r2SCAN meta-GGA run on InGaAl3Sb5 [Cm] finished: average volume per atom = 30 Å³ per atom
r2SCAN meta-GGA run on BaCrCdH6 [P-6m2] finished: ΔHf = -0.2 eV atom⁻¹
r2SCAN with HSE06 band edges run on Al2Sn(BO3)2F2 [I4_1/amd], Va_F finished: number of unpaired electrons (q = +1) = 0.00, number of unpaired electrons (q = 0) = 1, number of unpaired electrons (q = -1) = 0.00
DFT (PBEsol) run on CoPt2Ni [R-3m], (11-20) surface, 4.0 Å film finished: average DOS within approximately ±0.2 eV of the Fermi level = 1.518 states/eV per atom, spin polarisation near the Fermi level = -70.63 %, maximum atom-resolved spin moment = 2.096 μB
HSE06 hybrid DFT run on SiSn [P6_3mc], (0001) in-plane biaxial strain of -2% finished: unit-cell parameter a = 4.161 Å, lattice parameter c = 28.02 Å, theoretical density = 4.643 g/cc, mean NN distance = 2.567 Å, d_min(Sn–first shell) = 2.567 Å, first-shell Sn bond distance (max.) = 2.606 Å
r2SCAN with HSE06 band edges run on Sr2InTaO6 [P2_1/c], La_Sr finished: number of unpaired electrons (q = +1) = 0.00, number of unpaired electrons (q = 0) = 1, number of unpaired electrons (q = -1) = 0.00
r2SCAN meta-GGA run on amorphous calcium-titanium-lanthanum (68 at.% Ca, 20 at.% Ti and 12 at.% La) (remark: a learned potential made the glass; the alloy has partly unmixed; some cells are partly ordered) finished: specific heat capacity in the harmonic approximation at 500 K = 0.460 J/g·K, specific heat capacity in the harmonic approximation at 600 K = 0.461 J/g·K
TASK run on CaAl2S4 [I422] finished: CBM effective mass = 0.55 mₑ
r2SCAN meta-GGA run on Ti3WC4 [C2/m] finished: net magnetic moment μ = 0.0 μB/atom
r2SCAN+rVV10 run on AgGe2SbTe4 [Fmm2] finished: volume-normalised absorption cross-section of a small spherical particle in water over 400–700 nm = 8.9 μm²/μm³, volume-normalised absorption cross-section of a small spherical particle in water over 700–1350 nm = 1.8 μm²/μm³
r2SCAN meta-GGA run on TaVPt14 [P4/mmm], neutral vanadium antisite on the platinum site (site 5 of 5), 32-site supercell, all Δμ = 0 relative to the elemental phases (remark: doubtful) finished: formation energy E_f = -1.6 eV
r2SCAN meta-GGA run on VCr3Al2C2 [P3m1] finished: vanadium 3d density of states at the Fermi energy per eV per vanadium atom = 1.09, chromium 3d density of states at the Fermi energy per eV per chromium atom = 0.89, aluminum 3p density of states at the Fermi energy per eV per aluminum atom = 0.10, carbon 2p density of states at the Fermi energy per eV per carbon atom = 0.079
r2SCAN+rVV10 run on Y6PtTe3S2 [C2/m] finished: electric field gradient Vzz at S = -0.18 ×10²¹ V/m², EFG asymmetry (S) = 0.29, magnitude of e²qQ/h at the S site = 0.295 MHz, highest NQR transition frequency for S = 0.150 MHz
r2SCAN meta-GGA run on MnZn2O3 [Cc] finished: calculated maximum bandgap in the neighbourhood of the Fermi energy = 0.425 eV, calculated energy of the lowest unoccupied state relative to the highest occupied state = 0.425 eV
DFT (PBEsol) run on RbKTe [P4/nmm] (remark: without LO-TO splitting) finished: highest-frequency Γ mode without LO–TO splitting = 140 cm⁻¹
HSE06 hybrid DFT run on Sr2CdPbTe4 [P2/m] finished: calculated band gap = 1.6 eV
G₀W₀@r2SCAN run on Zn2AsSe [P-4m2] finished: G₀W₀ IMFP for 5 eV electrons = 2.6 nm, G0W0 hole lifetime at 2 eV = 2.5 fs, hot-hole inelastic mean free path λh at 2 eV from one-shot GW = 1.3 nm
r2SCAN+rVV10 run on TaVSbTe6 [P-1] finished: average volume per atom = 30 Å³ per atom
G₀W₀@r2SCAN run on GaGeO3 [P-31m] finished: calculated difference between the direct and fundamental G0W0 band gaps without excitonic effects = 0.07 eV
r2SCAN+rVV10 shifted to the HSE06 gap run on Tl3La2BiS6 [C2/m] finished: calculated energy difference ΔE (absorption onset minus band gap) = 0.75 eV, absorption threshold for vertical transitions at α = 10 μm⁻¹ = 2.82 eV, α at 589 nm (direct transitions only) = 0.00 per μm, ideal solar cell efficiency for a 0.5 μm thick absorber with direct absorption only = 7.3 %
r2SCAN meta-GGA run on Y2Cu4AuGa3 [P-4m2] finished: interband part of Im ε(ω) at a photon energy of 3 eV = 7.4, interband part of Im ε(ω) at a photon energy of 5 eV = 7.4
DFT-LDA run on ZrGe2 [P6_222] finished: ΔHf = -0.6 eV atom⁻¹
r2SCAN+rVV10 run on C18H20Cu2I2N2O4S2 [P-1] finished: carbon 2p occupation number per atom = 2.6, carbon 2p band centre (filled states only, valence band top at zero) = -6.60 eV, oxygen 2p occupation number per atom = 4.6, oxygen 2p band centre (filled states only, valence band top at zero) = -5.18 eV, sulfur 3p occupation number per atom = 3.9, sulfur 3p band centre (filled states only, valence band top at zero) = -4.15 eV
r2SCAN+rVV10 shifted to the HSE06 gap run on Rb2YbMgAs2 [P-4m2] finished: calculated energy difference ΔE (absorption onset minus band gap) = 0.39 eV, absorption threshold for vertical transitions at α = 10 μm⁻¹ = 1.66 eV, α at 589 nm (direct transitions only) = 14 per μm, ideal solar cell efficiency for a 0.5 μm thick absorber with direct absorption only = 26.4 %
LDA (VWN) run on MgGeIn2O5 [P3m1] finished: calculated smallest direct gap = 1.149 eV
r2SCAN meta-GGA run on NiPt3 [Pmmm] finished: slope of ln(magnetic moment) vs. ln(volume) = 0.90, inverse volume compressibility = 248 GPa
r2SCAN meta-GGA run on Ce4CmO10 [I4/mmm] finished: largest local spin moment inside an integration sphere = 5.80 μB
r2SCAN+rVV10 run on Rb2SrZn2Se4 [C2/m] finished: magnitude of e²qQ/h at the Sr site = 52.7 MHz, highest NQR transition frequency for Sr = 8.76 MHz, electric field gradient Vzz at Zn = -3.77 ×10²¹ V/m², EFG asymmetry (Zn) = 0.17, magnitude of e²qQ/h at the Zn site = 11.1 MHz, highest NQR transition frequency for Zn = 3.32 MHz
r2SCAN0 run on La4Zn3O9 [Pnma] finished: ΔHf = -2.9 eV atom⁻¹
r2SCAN+rVV10 with HSE06 band edges run on phosphorene/BiI3 vdW heterojunction (remark: this method failed a lab check: barrier for holes) finished: valence-band edge of BiI3 above that of phosphorene = -1.403 eV
r2SCAN + spin-orbit coupling run on Fr2FeTe2 [Ibam] finished: m_orb(Fe) for M ∥ c = 0.089 μB, m_orb(Te) for M ∥ c = 0.002 μB, orbital moment of Fe for a-axis magnetisation = 0.088 μB, orbital moment of Te for a-axis magnetisation = 0.002 μB
r2SCAN meta-GGA run on YMg14Fe [Amm2] finished: saturation magnetisation μ_0M_s = 0.079 T, Fermi-level spin polarization = -6 %